aluminum arsenide (001) with an aluminum overlayer
functional: r²SCAN with HSE06 band edges
remark: this method failed a lab check: a barrier's change between two contacts on one III–V crystal; this method failed a lab check: a barrier's change between two nitrides or other such compounds on Si or Ge
n-type barrier height: 0.86 eV
p-type barrier height: 1.13 eV
experiment: Al on AlAs: Schottky barrier for electrons 0.97 eV (single crystal, film, (100) face, MBE (1x1) surface, IV), Schottky barrier for holes 1.11 eV (single crystal, film, (100) face, MBE (3x2) surface)

YPt2(111) [Fd-3m] contact on lead(II) oxide (100) [Pbcm]
functional: r²SCAN+rVV10 with HSE06 band edges
remark: this method failed a lab check: a barrier's change between two metals on one substrate
n-type barrier height: 0.433 eV
p-type barrier height: 2.47 eV

Ru5Si3(010) [Pbam] contact on calcium hydride iodide (001) [P4/nmm]
functional: r²SCAN+rVV10 with HSE06 band edges
remark: this method failed a lab check: a barrier's change between two metals on one substrate
n-type barrier height: 1.06 eV
p-type barrier height: 2.86 eV

AlGaN2(000-1) with a LaZn5 overlayer
functional: r²SCAN with HSE06 band edges
remark: this method failed its lab check
n-type barrier height: 1.79 eV
p-type barrier height: 2.40 eV

silicon(100) with a tantalum disilicide overlayer, with Mo segregation
functional: r²SCAN with HSE06 band edges
remark: this method failed its lab check
n-type barrier height: 0.70 eV
p-type barrier height: 0.42 eV

ThIr5(0001) [P6/mmm] contact on aluminum antimonide (111)A [F-43m], coincidence cell 2
functional: r²SCAN+rVV10 with HSE06 band edges
remark: this method failed a lab check: a barrier's change between two metals on one substrate
n-type barrier height: 0.748 eV
p-type barrier height: 0.806 eV

tin(110) [I41/amd] contact on yttrium orthosilicate (11-1) [C2/c], coincidence cell 2
functional: r²SCAN+rVV10 with HSE06 band edges
remark: this method failed a lab check: a barrier's change between two metals on one substrate
n-type barrier height: 2.81 eV
p-type barrier height: 3.75 eV

AlGaN2(000-1) with a ruthenium aluminide overlayer
functional: r²SCAN with HSE06 band edges
remark: this method failed its lab check
n-type barrier height: 1.98 eV
p-type barrier height: 2.21 eV

iridium(110) [Fm-3m] contact on copper(I) sulfide (102) [P43212]
functional: r²SCAN+rVV10 with HSE06 band edges
remark: this method failed a lab check: a barrier's change between two metals on one substrate
n-type barrier height: 0.60 eV
p-type barrier height: 0.71 eV

LaGa2(10-11) [P6/mmm] contact on antimony selenide (100) [Pnma]
functional: r²SCAN+rVV10 with HSE06 band edges
remark: this method failed a lab check: a barrier's change between two metals on one substrate
n-type barrier height: 0.22 eV
p-type barrier height: 1.12 eV

AlGaAs2(110) with a titanium disilicide overlayer
functional: r²SCAN with HSE06 band edges
remark: this method failed a lab check: a barrier's change between two contacts on one III–V crystal; this method failed a lab check: a barrier's change between two nitrides or other such compounds on Si or Ge
n-type barrier height: 0.84 eV
p-type barrier height: 0.90 eV

P41212 Ti5Si4(001) on Pmn21 Cu2MgSiSe4(110)
functional: r²SCAN+rVV10 with HSE06 band edges
remark: this method failed a lab check: a barrier's change between two metals on one substrate
n-type barrier height: 0.95 eV
p-type barrier height: 1.17 eV